First-principles data

Ga5P2As2Sb in R3m, #160, 3 GPa; r2SCAN (remark: without LO-TO splitting); top zone-centre optical mode 387 cm-1